Task: estimate the r²SCAN result for DyOF (space group R-3m).
Answer: average net Bader charge per Dy atom 2.25 e, average net Bader charge per O atom -1.41 e and average net Bader charge per F atom -0.84 e

Task: estimate the r²SCAN result for Hf4AlC2Bi (space group P-6m2, #187).
Answer: average net Bader charge per Hf atom 1.59 e, average net Bader charge per Al atom -0.90 e, average net Bader charge per C atom -2.28 e and average net Bader charge per Bi atom -0.91 e

Task: estimate the r²SCAN result for Ta2Ni3S8 (space group Pbam, #55).
Answer: average net Bader charge per Ni atom 0.51 e, average net Bader charge per Ta atom 2.01 e and average net Bader charge per S atom -0.69 e

Q: What does r²SCAN give for LaAuAl6 (space group P4/mmm, #123)?
A: The average net Bader charge per La atom is 1.38 e, the average net Bader charge per Au atom is -3.60 e and the average net Bader charge per Al atom is 0.47 e.

Q: What does r²SCAN give for Sr2Pd3AuGa4 (space group P-4m2, #115)?
A: The average net Bader charge per Sr atom is 1.42 e, the average net Bader charge per Pd atom is -0.93 e, the average net Bader charge per Au atom is -0.96 e and the average net Bader charge per Ga atom is 0.22 e.

Task: estimate the r²SCAN+U result for CaMg30MnO32 (space group P4/mmm, #123).
Answer: average net Bader charge per Ca atom 1.47 e, average net Bader charge per Mg atom 1.74 e, average net Bader charge per Mn atom 1.46 e and average net Bader charge per O atom -1.73 e

Task: estimate the r²SCAN+rVV10 result for FeVSe2 (space group P21/c, #14).
Answer: average net Bader charge per Fe atom 0.51 e, average net Bader charge per V atom 1.19 e and average net Bader charge per Se atom -0.85 e

Task: estimate the r²SCAN result for Sm3Ru (space group Pnma, #62).
Answer: average net Bader charge per Sm atom 0.78 e and average net Bader charge per Ru atom -2.35 e

Task: estimate the r²SCAN+rVV10 result for C18H15NO4 (space group P-1, #2).
Answer: average net Bader charge per C atom 0.27 e, average net Bader charge per H atom 0.09 e, average net Bader charge per O atom -1.20 e and average net Bader charge per N atom -1.33 e

Task: estimate the r²SCAN+rVV10 result for PbAmI4 (space group C2/m, #12).
Answer: average net Bader charge per Pb atom 0.99 e, average net Bader charge per Am atom 1.40 e and average net Bader charge per I atom -0.60 e

Task: estimate the r²SCAN result for MgTa2Co3Sb3 (space group Cc, #9).
Answer: average net Bader charge per Mg atom 1.61 e, average net Bader charge per Ta atom 1.25 e, average net Bader charge per Co atom -0.91 e and average net Bader charge per Sb atom -0.46 e

Q: What does r²SCAN give for Cu2Ag3Au8 (space group P2/m, #10)?
A: The average net Bader charge per Cu atom is 0.35 e, the average net Bader charge per Ag atom is 0.24 e and the average net Bader charge per Au atom is -0.18 e.